Computed values

| formula | space group | system | method | remark | result | expt. |
|---|---|---|---|---|---|---|
| Sr(NH3)2Br2 | C2/m, No. 12 | - | r2SCAN+rVV10 shifted to the HSE06 gap | - | refractive index n (λ → ∞) 1.59; high-frequency dielectric constant 2.54; real refractive index (589 nm) 1.61; long-wavelength birefringence 0.066; birefringence Δn at 589 nm 0.070; V_d 41 | - |
| CaPbGa4O8 | Imm2, No. 44 | - | r2SCAN | - | Pb 6s PDOS per atom integrated over occupied states 1.8; DOS-weighted average of E − E_VBM over occupied Pb 6s states -5.49 eV; Pb 6p PDOS per atom integrated over occupied states 0.8; DOS-weighted average of E − E_VBM over occupied Pb 6p states -2.27 eV; Ga 4s PDOS per atom integrated over occupied states 0.5; DOS-weighted average of E − E_VBM over occupied Ga 4s states -5.19 eV | - |
| H-phase Ti2AlC | - | - | BLYP | - | C33 243 GPa; C44 94.3 GPa; C66 109 GPa | - |
| La6YAg5 | Cmmm, No. 65 | - | r2SCAN | - | density of states at the Fermi level 0.78 per eV per atom | - |
| BaIn2O4 | P21/m | - | revTPSS | doubtful: it includes the strain energy of another functional's geometry | ΔE_f -1.96 eV atom⁻¹ | - |
| Si1−xGex (x = 0.78125)/Si1−xGex (x = 0.40625) heterojunction, (001) orientation, at the in-plane lattice constant of Si0.96875Sn0.03125 | - | - | HSE06 + spin-orbit coupling | - | E_c(Si0.59375Ge0.40625) - E_c(Si0.21875Ge0.78125) -0.150 eV; E_v(Si0.21875Ge0.78125) - E_v(Si0.59375Ge0.40625) 0.391 eV; calculated band gap E_g of Si0.21875Ge0.78125 0.666 eV; calculated band gap E_g of Si0.59375Ge0.40625 0.907 eV | - |
| SrY2Sn9 | P4/mmm | - | r2SCAN | - | electric field gradient V_zz at Sr 1.37 ×10²¹ V/m²; Sr quadrupolar asymmetry parameter η_Q 0.00; Sr quadrupolar coupling constant C_Q (absolute value) 10.1 MHz; highest NQR transition frequency for Sr 1.68 MHz; electric field gradient V_zz at Y -1.14 ×10²¹ V/m²; Y quadrupolar asymmetry parameter η_Q 0.00 | - |
| Ca2IrPtSn4 | Amm2 | - | r2SCAN | - | cell volume per atom 22.6 A^3/atom | - |
| cuprous nitride | P6322, No. 182 | in the Ni3N lattice | r2SCAN | - | lowest ω_opt(Γ) (< 0 if imaginary) -47.56 cm^-1 | - |
| film of yttrium oxyfluoride (0001) (R-3m) on BaAgSb (0001) (P63/mmc) | - | - | r2SCAN+rVV10 | - | W_sep 0.27 J/m^2; minimum interfacial distance 2.86 Å; interface dipole potential 0.15 eV | - |
| K2HgO2 (001) (I4/mmm)/tungsten disulfide (0001) (P63/mmc) heterointerface | - | - | r2SCAN+rVV10 with HSE06 band edges | - | E_v(K2HgO2) - E_v(WS2) 0.519 eV; E_c(K2HgO2) - E_c(WS2) 2.30 eV | - |
| amorphous Sn15Ge7As24Te54 (at.%) | - | - | r2SCAN+rVV10 | a learned potential made the glass | density 5.642 g/cm^3; elastic modulus 24.531 GPa; average CN 2.743; average bond length 2.770 Å; energy of formation from the elements 0.012 eV atom⁻¹ | - |
| Ba2Lu(BO3)2Cl | P21/m | - | r2SCAN | - | ⟨V_Bader⟩(Ba) 24.7 Å³; ⟨V_Bader⟩(Lu) 11.6 Å³; ⟨V_Bader⟩(B) 1.7 Å³; ⟨V_Bader⟩(O) 15.2 Å³; ⟨V_Bader⟩(Cl) 32.3 Å³ | - |
| CuAuCdGeS3Te | P1 | - | AM05 | doubtful: the gap is so narrow that the bands may be crossed or inverted | calculated band-gap energy 0.10 eV | - |
| pyrite-type CdS2 | Pa-3 | - | r2SCAN | - | stiffness coefficient c11 99.0 GPa; stiffness coefficient c12 50.9 GPa; stiffness coefficient c44 28.1 GPa | - |
| Hg2Zn3S4Se | I-4m2, No. 119 | - | PBEsol | - | Debye temperature from elastic constants 238.2 K | - |
| Mg4Te3Se | P-4m2, No. 115 | holes | r2SCAN + spin-orbit coupling | - | Seebeck coefficient at 600 K and a carrier concentration of 1e+18 cm⁻³ 647 μV K⁻¹; Seebeck coefficient at 600 K and a carrier concentration of 1e+19 cm⁻³ 451 μV K⁻¹; Seebeck coefficient at 600 K and a carrier concentration of 1e+20 cm⁻³ 265 μV K⁻¹; Seebeck coefficient at 600 K and a carrier concentration of 1e+21 cm⁻³ 115 μV K⁻¹ | - |
| Cs2Au2Te5Se | C2 | - | r2SCAN | - | harmonic mean of the directional hole effective masses 0.658 m_0; maximum phonon frequency at Γ (simulation cell) 187.3 cm^-1; mixing energy relative to CsAuSe3 and CsAuTe3 in the C2/c structure 6.638 meV per atom | - |
| Sr2Pd2Ag | Immm, No. 71 | - | MACE-MPA-0 (machine-learned potential) | without LO-TO splitting | highest phonon wavenumber at q = 0 (without LO–TO splitting) 146 cm^-1 | - |
| dirubidium trisulfide | Cmc21, No. 36 | - | r2SCAN + spin-orbit coupling | - | intrinsic Seebeck coefficient at 900 K with DOS scattering -918 μV K⁻¹ | - |
| η-AuSn4 | Ccce, No. 68 | - | BEEF-vdW | - | ΔE_f -0.03 eV atom⁻¹ | AuSn4 (phase not stated): formation enthalpy -9.25 kcal/mol (298.15 K) |
| D019 WIr3 | P63/mmc, No. 194 | - | rSCAN | doubtful: it includes the strain energy of another functional's geometry | ΔE_f -0.36 eV atom⁻¹ | - |
| Al2BAs3 | I-4m2, No. 119 | under 4 GPa pressure | rSCAN | - | cell volume per atom 18.9 A^3/atom | - |
| post-perovskite iron sesquioxide | Cmcm, No. 63 | (011) face, top layer O, then O and O | r2SCAN+U | - | offset of occupied surface levels above the VB edge 0.16 eV; directionally averaged tensile surface stress 3.1 N/m | - |
| barium tetrafluoroborate | C2/m, No. 12 | - | HSE06 | - | calculated band-gap energy 10.62 eV | - |
| CsNa2Cl3·2H2O | C2/c, No. 15 | - | r2SCAN | - | Cs root mean square displacement (1D RMSD) at 0 K 0.053 Å; Na root mean square displacement (1D RMSD) at 0 K 0.074 Å; O root mean square displacement (1D RMSD) at 0 K 0.080 Å; H root mean square displacement (1D RMSD) at 0 K 0.149 Å; Cl root mean square displacement (1D RMSD) at 0 K 0.067 Å | - |
| Y2Rh3IrGe4 | P-4m2, No. 115 | - | r2SCAN | - | stiffness coefficient c11 238 GPa; stiffness coefficient c12 113 GPa; stiffness coefficient c13 103 GPa; stiffness coefficient c33 236 GPa; stiffness coefficient c44 73.0 GPa; stiffness coefficient c66 104 GPa | - |
| Ca2NiAsO6 | P21/m, No. 11 | - | r2SCAN+U | - | distance to the convex hull 134 meV per atom; density 4.88 g/cm^3 | - |
| amorphous Sn50Ge28W17Al5 oxide | - | - | r2SCAN+rVV10 | a learned potential made the glass; this method failed its lab check; its conductivities tend to be low | harmonic (Allen-Feldman) thermal conductivity at 600 K 0.714 W/m-K | - |
| Sr5V6O18 | Pmmm | - | PBEsol+DMFT at 600 K | - | magnetic-ion character at the poorer band edge in DMFT, set to 0 if gapless or if a wide band determines the gap 0.00 % | - |
| Sc2TiO5 | C2/c, No. 15 | - | r2SCAN | without LO-TO splitting | highest phonon wavenumber at q = 0 (without LO–TO splitting) 746 cm^-1 | - |
| MgSc2In | Cmcm | - | PBEsol | - | lowest ω_opt(Γ) (< 0 if imaginary) 60.09 cm^-1; electron-phonon coupling strength λ 0.144; electronic mean free path ℓ at room temperature 8.675 nm | - |